DFT results

## cubic Ga2Ti6Se in Fm-3m
r2SCAN results
cell volume (Z = 4): 638.6 Å³

## orthorhombic MnMg2H7 in Cmcm
r2SCAN results
cell volume (40 atoms): 288.0 Å³
volume per atom: 7.200 Å³

## orthorhombic WV2Ti in Immm
MACE-MPA-0 (machine-learned potential) results
cell volume: 119.3 Å³
number of atoms in the cell: 8

## InGa5As3P3 in P3m1
LDA results
cell volume (12 atoms): 259.8 Å³

## hexagonal ordered TiIrSi0.5Ge0.5 in P-6m2
r2SCAN results
cell volume: 87.89 Å³
number of atoms in the cell: 6

## hexagonal ZrHf9 in P-6m2
PBEsol results
cell volume: 216.3 Å³
number of formula units Z: 1

## wurtzite ZnTe
PBE results
cell volume (Z = 2): 118.1 Å³
volume per atom: 29.53 Å³

## rhombohedral Ga2In2PSb3 in R3m
PET-OMAD-S (machine-learned potential) results
cell volume (hexagonal axes): 1402 Å³
number of formula units Z: 6

## Be4Br6ICl in P1
LDA results
cell volume: 303.2 Å³
number of atoms in the cell: 12

## B2 NiAl in Pm-3m
r2SCAN results
cell volume: 23.48 Å³
number of formula units Z: 1
volume per atom: 11.74 Å³

## Sn in Imma
PET-OMAD-S (machine-learned potential) results
remark: doubtful
cell volume: 107.0 Å³
number of atoms in the cell: 4

## triclinic RhSc2Lu4O12 in P1
PBEsol results
cell volume: 228.5 Å³
number of atoms in the cell: 19
volume per atom: 12.03 Å³

## Li3Ir2Sn3 in R3m
r2SCAN results
cell volume (hexagonal axes, Z = 3): 393.1 Å³
volume per atom: 16.38 Å³

## HfTiFe4 in P-3m1
PBEsol results
cell volume: 153.8 Å³
number of formula units Z: 2

## rhombohedral Li2SiWO6 in R3
HSE06 results
cell volume (hexagonal axes, Z = 3): 291.3 Å³
volume per atom: 9.710 Å³

## RaAlF5 in P212121
r2SCAN results
cell volume: 397.6 Å³
number of formula units Z: 4

## monoclinic Ga3In5Te3Se5 in Cm
SevenNet-l3i5+D3(BJ) (machine-learned potential) results
cell volume: 962.1 Å³
number of formula units Z: 2

## hexagonal W3Hf3Ge2Si in P-62m
rMS-RPBEl results
cell volume (9 atoms): 150.0 Å³
volume per atom: 16.66 Å³

## MgAlGeN3 in P21
r2SCAN results
cell volume: 135.4 Å³
number of formula units Z: 2

## tetragonal Sn3Np in P4/mmm
r2SCAN results
cell volume: 102.5 Å³
number of atoms in the cell: 4

## hexagonal CrAs2 in P-6m2
SCAN results
cell volume: 50.46 Å³
number of atoms in the cell: 3

## monoclinic Bi2Ba2OSe4 in P21/m
r2SCAN results
cell volume: 554.4 Å³
number of atoms in the cell: 18
volume per atom: 30.80 Å³

## tetragonal AlGa2TlAs4 in I-42m
PET-OMAD-S (machine-learned potential) results
cell volume: 391.2 Å³
number of formula units Z: 2

## orthorhombic CuPt2Mg in Cmmm
r2SCAN results
cell volume: 114.6 Å³
number of formula units Z: 2
volume per atom: 14.33 Å³